## Ga1 In1 O2 in R3̄m
r2SCAN results
total spin moment per formula unit: 0.00 μB

## CoFeSb in P4/nmm
PBEsol+SOC results
remark: another spin order may be lower
total spin moment per formula unit: 3.89 μB

## 8H perovskite NaBa₄Ru₃O₁₂
r2SCAN results
total spin moment per formula unit: 0.00 μB

## CCl2F2 in Fdd2
HSE06+D3 results
total spin moment per formula unit: 0.00 μB

## O7 Pb1 Sm2 Zr1 in Ama2
r2SCAN results
remark: 4f moments left out
total spin moment per formula unit: 0.00 μB

## Ag3 Al1 Ge2 in P4̄m2
r2SCAN results
total spin moment per formula unit: 0.00 μB

## Ca1 Co10 Ti1 in P6/mmm
rev-vdW-DF2 results
remark: doubtful; another spin order may be lower
total spin moment per formula unit: 13.32 μB

## Ba1 N4 W1 Zr1 in I4̄
r2SCAN results
total spin moment per formula unit: 0.00 μB

## TiTeS in P3m1
r2SCAN+D4 results
total spin moment per formula unit: 0.00 μB

## Ba4 Bi3 O12 Pb1 in C2/m
r2SCAN results
total spin moment per formula unit: 0.00 μB

## Al2 N3 Ti5 in R3̄m
r2SCAN results
total spin moment per formula unit: 0.00 μB

## PdGeP in P213
r2SCAN results
total spin moment per formula unit: 0.00 μB

## Co4 Ni1 Si5 in P4/m
r2SCAN results
remark: another spin order may be lower
total spin moment per formula unit: 1.55 μB

## LiFeBr4 in Cmmm
LDA results
total spin moment per formula unit: 0.00 μB

## Au3 Pd4 V1 in Fmmm
PBEsol results
total spin moment per formula unit: 0.00 μB

## Cd3 Se1 Te2 in Cc
r2SCAN+rVV10 results
total spin moment per formula unit: 0.00 μB